Simulation summary

According to r²SCAN, CaYNi4 (R-3m, #166) has a unit cell volume (hexagonal axes, Z = 6) of 542.5 Å³. According to r²SCAN, Pd4AuSn (C2, #5) has a unit cell volume (Z = 2) of 193.4 Å³. At the r²SCAN level, ScBiS2 (P1, #1) shows a unit cell volume of 204.8 Å³ and a number of formula units Z of 2. According to GFN1-xTB (tight binding), InAl3As4 (Amm2, #38) has a unit cell volume (16 atoms) of 353.0 Å³. According to r²SCAN, NaCl-type mercury polonide has a unit cell volume of 244.4 Å³ and a number of formula units Z of 4. According to r²SCAN, Co5Ga4Ge (P4/mmm) has a unit cell volume of 117.2 Å³, a number of formula units Z of 1 and a volume per atom of 11.72 Å³. At the PBEsol level, Hf2Au3Cu (P4mm, #99) shows a unit cell volume of 103.2 Å³ and a number of atoms in the cell of 6. According to HSE06, NbMo5 (Cmmm) has a unit cell volume of 189.1 Å³ and a number of atoms in the cell of 12. According to r²SCAN, CdBeO2 (P-421m) has a unit cell volume (Z = 20) of 812.0 Å³. According to PBE, chalcopyrite copper indium sulfide (I-42d, #122) has a unit cell volume of 349.6 Å³ and a number of formula units Z of 4. At the HSE06 level, Ba2Y2LiAg3 (I4mm) shows a unit cell volume of 474.1 Å³, a number of atoms in the cell of 16 and a volume per atom of 29.63 Å³. At the PET-OMat-S (machine-learned potential) level, Nb4V3MoCr16 (P-43m, #215) shows a unit cell volume (24 atoms) of 320.5 Å³. At the PET-MAD-S 1.6 (machine-learned potential) level, YTaN2 (Pnma) shows a unit cell volume (Z = 4) of 200.5 Å³ and a volume per atom of 12.53 Å³. At the LC-ωPBE level, antiperovskite Ba3SnO shows a unit cell volume of 161.6 Å³ and a number of formula units Z of 1. According to r²SCAN+SOC, Zn4Pt2InAl (P-6m2, #187) has a unit cell volume of 131.8 Å³, a number of formula units Z of 1 and a volume per atom of 16.48 Å³. According to PBEsol, bcc antimony has a unit cell volume of 51.63 Å³, a number of atoms in the cell of 2 and a volume per atom of 25.81 Å³. According to r²SCAN, barium orthovanadate (R-3m, #166) has a unit cell volume (hexagonal axes, Z = 3) of 620.1 Å³ and a volume per atom of 15.90 Å³. At the PET-OMat-S (machine-learned potential) level, Ta2Nb2C3 (Cm) shows a unit cell volume (14 atoms) of 175.9 Å³. According to r²SCAN, ThCoB4 (I4/mmm) has a unit cell volume of 259.2 Å³ and a number of atoms in the cell of 24. According to r²SCAN, lithium oxide (Fm-3m, #225) has a unit cell volume of 96.36 Å³, a number of formula units Z of 4 and a volume per atom of 8.030 Å³. At the r²SCAN level, NdFe2Al (Pmma) shows a unit cell volume of 147.0 Å³, a number of atoms in the cell of 8 and a volume per atom of 18.38 Å³. At the r²SCAN level, rubidium hydroxide (Cmc21, #36) shows a unit cell volume of 188.5 Å³ and a number of formula units Z of 4. According to r²SCAN, TiNbCo4 (R-3m, #166) has a unit cell volume (hexagonal axes, Z = 6) of 436.6 Å³ and a volume per atom of 12.13 Å³. According to r²SCAN, Sc15Zr21B4C36 (P4mm, #99) has a unit cell volume (76 atoms) of 971.3 Å³.